Calculated properties

formula	space group	theory	remark	result
monoclinic Rb₂B₂S₇	C2/c	r²SCAN+rVV10	-	abs(CQ) for B 0.222 MHz; highest ν_NQR(B) 0.126 MHz
tetragonal Ti₄SrBa₃O₁₂	I4mm	r2SCAN meta-GGA	-	powder SHG coefficient 12.1 pm/V; largest second-harmonic generation d coefficient for all-parallel polarisations 14.5 pm/V; Miller's rule coefficient Δ 0.135 pm/V
Sc4As3Te	Cmmm	vdW-DF-C09	doubtful: it includes the strain energy of another functional's geometry	formation energy -1.45 eV per atom
orthorhombic LaGeSi	Imma	r2SCAN meta-GGA	-	σ_abs/V for a small spherical nanoparticle in water at λ = 400–700 nm 17 μm²/μm³; σ_abs/V for a small spherical nanoparticle in water at λ = 700–1350 nm 5.0 μm²/μm³
monoclinic C₁₄H₁₄MnN₁₀	P2₁/c	r²SCAN+rVV10	-	effective mass of electrons 3.10 m₀
hexagonal YTmH₂Br₄	P-6m2	r²SCAN+rVV10 shifted to the HSE06 gap	-	refractive index at 589 nm (E ⊥ c) 2.17; refractive index nc at 589 nm 2.09
cubic Co₂Mg₁₁	I-43m	r2SCAN meta-GGA	-	average QTAIM charge of Mg 1.13 e; average QTAIM charge of Co -6.05 e
monoclinic Bi₂BaF₈	C2/m	r²SCAN shifted to the HSE06 gap	-	direct absorption edge (α = 1 μm⁻¹) 6.31 eV; calculated onset–gap separation (E_onset − E_gap) 0.57 eV; direct absorption edge (α = 10 μm⁻¹) 6.36 eV; α at 589 nm (direct transitions only) 0.00 per μm; limiting efficiency of a 0.5-micrometre-thick solar cell based on the direct absorption spectrum 0.0 %